Calculated properties

When rhombohedral Cs$_4$MnF$_6$ [R$\bar{3}$c] is calculated with r2SCAN+U shifted to the HSE06 gap, the E$_{onset}$ (direct absorption, α = 1/μm) is 5.41 eV, the theoretical blueshift of the absorption onset from the bandgap is 0.87 eV, the E$_{onset}$ (direct absorption, α = 10/μm) is 8.74 eV, the direct contribution to the absorption coefficient at 589 nm is 0.00 per μm and the maximum theoretical PV efficiency for a 0.5-micrometer-thick absorber (direct absorption only) is 0.0 %.

We ran r2SCAN shifted to the HSE06 gap on rhombohedral Ca$_4$N$_2$HBr [R$\bar{3}$m] and found that its E$_{onset}$ (direct absorption, α = 1/μm) is 3.41 eV, its theoretical blueshift of the absorption onset from the bandgap is 0.16 eV, its E$_{onset}$ (direct absorption, α = 10/μm) is 3.67 eV, its direct contribution to the absorption coefficient at 589 nm is 0.00 per μm and its maximum theoretical PV efficiency for a 0.5-micrometer-thick absorber (direct absorption only) is 1.7 %.

We ran r2SCAN shifted to the HSE06 gap on orthorhombic K$_5$SbO$_4$F$_2$ [Amm2] and found that its E$_{onset}$ (direct absorption, α = 1/μm) is 5.10 eV, its theoretical blueshift of the absorption onset from the bandgap is 0.27 eV, its E$_{onset}$ (direct absorption, α = 10/μm) is 5.44 eV, its direct contribution to the absorption coefficient at 589 nm is 0.00 per μm and its maximum theoretical PV efficiency for a 0.5-micrometer-thick absorber (direct absorption only) is 0.0 %.

When orthorhombic CsCuCrF$_6$ [Imma] is calculated with r2SCAN+U shifted to the HSE06 gap, the E$_{onset}$ (direct absorption, α = 1/μm) is 4.75 eV, the theoretical blueshift of the absorption onset from the bandgap is 0.69 eV, the E$_{onset}$ (direct absorption, α = 10/μm) is 5.61 eV, the direct contribution to the absorption coefficient at 589 nm is 0.00 per μm and the maximum theoretical PV efficiency for a 0.5-micrometer-thick absorber (direct absorption only) is 0.0 %.

We ran r2SCAN+rVV10 shifted to the HSE06 gap on C8H12BiCu2I5N4 [P-1] and found that its E$_{onset}$ (direct absorption, α = 1/μm) is 3.19 eV, its theoretical blueshift of the absorption onset from the bandgap is 0.03 eV, its E$_{onset}$ (direct absorption, α = 10/μm) is 3.23 eV, its direct contribution to the absorption coefficient at 589 nm is 0.00 per μm and its maximum theoretical PV efficiency for a 0.5-micrometer-thick absorber (direct absorption only) is 2.8 %.

When NaCrGe2Cl8 [P-1] is calculated with r2SCAN+U+rVV10 shifted to the HSE06 gap, the E$_{onset}$ (direct absorption, α = 1/μm) is 3.00 eV, the theoretical blueshift of the absorption onset from the bandgap is 0.00 eV, the E$_{onset}$ (direct absorption, α = 10/μm) is 3.13 eV, the direct contribution to the absorption coefficient at 589 nm is 0.00 per μm and the maximum theoretical PV efficiency for a 0.5-micrometer-thick absorber (direct absorption only) is 4.6 %.

We ran r2SCAN shifted to the HSE06 gap on hexagonal BaZn(BO$_3$)F [P$\bar{6}$] and found that its E$_{onset}$ (direct absorption, α = 1/μm) is 6.14 eV, its theoretical blueshift of the absorption onset from the bandgap is 0.67 eV, its E$_{onset}$ (direct absorption, α = 10/μm) is 7.93 eV, its direct contribution to the absorption coefficient at 589 nm is 0.00 per μm and its maximum theoretical PV efficiency for a 0.5-micrometer-thick absorber (direct absorption only) is 0.0 %.

We ran r2SCAN shifted to the HSE06 gap on trigonal RbInSiO$_4$ [P31c] and found that its E$_{onset}$ (direct absorption, α = 1/μm) is 5.53 eV, its theoretical blueshift of the absorption onset from the bandgap is 0.87 eV, its E$_{onset}$ (direct absorption, α = 10/μm) is 5.85 eV, its direct contribution to the absorption coefficient at 589 nm is 0.00 per μm and its maximum theoretical PV efficiency for a 0.5-micrometer-thick absorber (direct absorption only) is 0.0 %.

We ran r2SCAN+U+rVV10 shifted to the HSE06 gap on triclinic RbCrSn$_2$Cl$_8$ [P$\bar{1}$] and found that its E$_{onset}$ (direct absorption, α = 1/μm) is 3.22 eV, its theoretical blueshift of the absorption onset from the bandgap is 0.32 eV, its E$_{onset}$ (direct absorption, α = 10/μm) is 4.51 eV, its direct contribution to the absorption coefficient at 589 nm is 0.00 per μm and its maximum theoretical PV efficiency for a 0.5-micrometer-thick absorber (direct absorption only) is 1.8 %.

When monoclinic Na$_2$LaCeSe$_4$ [P2/m] is calculated with r2SCAN+rVV10 shifted to the HSE06 gap, the E$_{onset}$ (direct absorption, α = 1/μm) is 2.93 eV, the theoretical blueshift of the absorption onset from the bandgap is 0.07 eV, the E$_{onset}$ (direct absorption, α = 10/μm) is 4.78 eV, the direct contribution to the absorption coefficient at 589 nm is 0.00 per μm and the maximum theoretical PV efficiency for a 0.5-micrometer-thick absorber (direct absorption only) is 3.3 %.

When monoclinic silicon(IV) oxide (SiO$_2$) [C2/c] is calculated with r2SCAN shifted to the HSE06 gap, the E$_{onset}$ (direct absorption, α = 1/μm) is 9.12 eV, the theoretical blueshift of the absorption onset from the bandgap is 1.64 eV, the E$_{onset}$ (direct absorption, α = 10/μm) is 9.56 eV, the direct contribution to the absorption coefficient at 589 nm is 0.00 per μm and the maximum theoretical PV efficiency for a 0.5-micrometer-thick absorber (direct absorption only) is 0.0 %.

We ran r2SCAN+rVV10 shifted to the HSE06 gap on orthorhombic iodine oxytrifluoride (IOF$_3$) [P2$_1$2$_1$2$_1$] and found that its E$_{onset}$ (direct absorption, α = 1/μm) is 4.93 eV, its theoretical blueshift of the absorption onset from the bandgap is 0.07 eV, its E$_{onset}$ (direct absorption, α = 10/μm) is 5.22 eV, its direct contribution to the absorption coefficient at 589 nm is 0.00 per μm and its maximum theoretical PV efficiency for a 0.5-micrometer-thick absorber (direct absorption only) is 0.0 %.